DFT results

- Ba2OI2 (Ibam, no. 72): r2SCAN unit-cell volume (20 atoms) 730.2 Å³